DFT results

At the PBEsol+DMFT level, tetragonal HfNbAg in #129 shows an electronic specific heat coefficient Cel/T of 6.210 mJ/(mol K²).

According to PBEsol+DMFT, monoclinic Ni₃Ag₂Al in #12 has an electronic specific heat coefficient Cel/T of 11.304 mJ/(mol K²).

At the PBEsol+DMFT level, VGa in Cmcm shows an electronic specific heat coefficient Cel/T of 3.346 mJ/(mol K²).

According to PBEsol+DMFT, monoclinic Mg₂CrN₃ in #15 has an electronic specific heat coefficient Cel/T of 50.574 mJ/(mol K²).

According to PBEsol+DMFT, L12-ordered CoPt₃ (+2% (110) biaxial strain) has an electronic specific heat coefficient Cel/T of 80.64 mJ/(mol K²).

According to PBEsol+DMFT, CrRhPtPd in P4mm (-3% biaxial strain in the (100) plane) has an electronic specific heat coefficient Cel/T of 13.920 mJ/(mol K²).

At the PBEsol+DMFT level, tetragonal Ti₃Ru₂Ir in #139 (+2.4% (001) biaxial strain) shows an electronic specific heat coefficient Cel/T of 12.528 mJ/(mol K²).

According to PBEsol+DMFT, rhombohedral MgNb₂C in #166 has an electronic specific heat coefficient Cel/T of 6.760 mJ/(mol K²).

At the PBEsol+DMFT level, the (010) surface of CoAsS in Pmn21 (4.5 Å film) shows an electronic specific heat coefficient Cel/T of 6.975 mJ/(mol K²).

At the PBEsol+DMFT level, tetragonal Co₂Pd₂Cu in #107 shows an electronic specific heat coefficient Cel/T of 113.30 mJ/(mol K²).

According to PBEsol+DMFT, tetragonal MgNbCo₄Ga₂ in #123 has an electronic specific heat coefficient Cel/T of 32.296 mJ/(mol K²).

At the PBEsol+DMFT level, Pd5Si in P-62m shows an electronic specific heat coefficient Cel/T of 6.744 mJ/(mol K²).

According to PBEsol+DMFT, cubic ScPdNiGa(110) in #216 (slab thickness = 4.3 Å) has an electronic specific heat coefficient Cel/T of 4.512 mJ/(mol K²).

At the PBEsol+DMFT level, monoclinic CrAs₂ in #12 shows an electronic specific heat coefficient Cel/T of 4.638 mJ/(mol K²).

According to PBEsol+DMFT, orthorhombic V₃CP in #63 (-0.5% (001) biaxial strain) has an electronic specific heat coefficient Cel/T of 11.140 mJ/(mol K²).

According to PBEsol+DMFT, monoclinic Ca₂CoNi₃ in #12 (uniaxial [010] strain of +3.6%) has an electronic specific heat coefficient Cel/T of 25.440 mJ/(mol K²).

According to PBEsol+DMFT, tetragonal TiVSi in #129 has an electronic specific heat coefficient Cel/T of 5.178 mJ/(mol K²).

At the PBEsol+DMFT level, Mg2CoAl3 in P63/mmc shows an electronic specific heat coefficient Cel/T of 7.554 mJ/(mol K²).

According to PBEsol+DMFT, trigonal MoHf₂Se₃Te₃ in #156 has an electronic specific heat coefficient Cel/T of 6.156 mJ/(mol K²).

According to PBEsol+DMFT, orthorhombic NiAg₅ in #65 has an electronic specific heat coefficient Cel/T of 10.212 mJ/(mol K²).

According to PBEsol+DMFT, orthorhombic Ti₂TaMoCo₁₂ in #42 has an electronic specific heat coefficient Cel/T of 129.89 mJ/(mol K²).

At the PBEsol+DMFT level, trigonal VPtS₃Te in #156 shows an electronic specific heat coefficient Cel/T of 26.868 mJ/(mol K²).

At the PBEsol+DMFT level, HoTiGe in P4/nmm shows an electronic specific heat coefficient Cel/T of 7.548 mJ/(mol K²).

According to PBEsol+DMFT, cubic MgZrPd₂ in #225 has an electronic specific heat coefficient Cel/T of 5.540 mJ/(mol K²).